## AgBiVO5 in P-1
r²SCAN results
minimum V–O interatomic distance: 1.65 Å
minimum Ag–O interatomic distance: 2.10 Å
minimum Bi–O interatomic distance: 2.12 Å

## VZr5C6 in C2/m
r²SCAN results
density of states N(E) averaged over approximately EF ± 0.4 eV: 0.261 states/eV per atom

## K2GeO2S in C2/m
r²SCAN results
electron DOS effective mass: 0.46 m₀
effective density of states in the conduction band at 300 K: 7.9e+18 per cm³
splitting between the lowest and second-lowest conduction bands: 1.91 eV
mh: 4.0 m₀
valence band DOS mass: 6.0 m₀
effective DOS Nv (T = 300 K): 3.7e+20 per cm³

## C8H14F2O5 in P-1
r2SCAN+rVV10 shifted to the HSE06 gap results
direct absorption edge (α = 1 μm⁻¹): 7.69 eV
computed offset of the absorption onset above the band gap: 0.08 eV
direct absorption edge (α = 10 μm⁻¹): 8.32 eV
direct absorption coefficient at 589 nm: 0.00 per μm
photovoltaic efficiency limit of a 0.5 μm film from direct optical transitions: 0.0 %